Simulation summary

tetragonal TiNb2Pd (space group P4mm) / r²SCAN / wavelength (dip in reflectance): 400 nm / reflectance (dip in reflectance): 49 %
hexagonal Mg6AgIn (space group P-6m2) / r²SCAN / electrons per atom (filled shells, Ag 4d): 9.9 / band centre from the Fermi level (filled shells, Ag 4d): -5.22 eV / electrons per atom (filled shells, In 5s): 1.7 / band centre from the Fermi level (filled shells, In 5s): -5.94 eV / electrons per atom (filled shells, In 5p): 3.8 / band centre from the Fermi level (filled shells, In 5p): -2.82 eV
rhombohedral Pb2TmSbO6 (space group R-3), CB electrons / HSE / highest power factor over relaxation time (300 K): 8.5 ×10¹⁰ W/(m K² s) / highest power factor over relaxation time (600 K): 23 ×10¹⁰ W/(m K² s) / highest power factor over relaxation time (900 K): 41 ×10¹⁰ W/(m K² s)
Hf2ZnC (space group R-3m), (11-20) surface, 9.7 Å film / HSE / work function: 3.25 eV
triclinic C20H8NiS12 (space group P-1) / r²SCAN+rVV10 / electrons per atom (filled shells, Ni 3d): 8.7 / band centre from the Fermi level (filled shells, Ni 3d): -2.34 eV / electrons per atom (filled shells, C 2p): 3.0 / electrons per atom (filled shells, H 1s): 0.7 / band centre from the Fermi level (filled shells, H 1s): -7.21 eV / electrons per atom (filled shells, S 3p): 4.0
Heusler ScAu2Al, (211)-oriented surface / r²SCAN (remark: on (211), C next to Sc, H to Au and Sc) / barrier to splitting adsorbed CH4 in r2SCAN: 1.36 eV / barrier to splitting gaseous CH4 in r2SCAN: 1.005 eV / energy of CH4's fragments side by side in r2SCAN: 0.57 eV / transition-state energy for splitting CH4 in r2SCAN: 1.01 eV
In0.5Al0.5As0.375P0.625/In0.25Al0.3125Ga0.4375As on InP(001) / HSE06+SOC / hole barrier from the first layer into the second: -0.346 eV / theoretical second layer's gap: 1.11 eV
K2PtTeS (space group Imm2) / r²SCAN+rVV10 / distance to the next valence band: 0.24 eV